Computed values

Q: What does MS0 give for CdPtAu₆ (I4/mmm)?
A: The cell volume V is 268.6 Å³ and the number of formula units Z is 2.

Q: What does r2SCAN give for Ti2RuIn (P4/mmm)?
A: The cell volume V (4 atoms) is 67.64 Å³.